r2SCAN run on AuInCr4S8 (F-43m) finished: Cv (T = 50 K) = 62 J/(mol K), Cv (T = 100 K) = 155 J/(mol K), Cv (T = 200 K) = 269 J/(mol K), Cv (T = 298 K) = 309 J/(mol K), Cv (T = 600 K) = 339 J/(mol K), Cv (T = 1000 K) = 346 J/(mol K)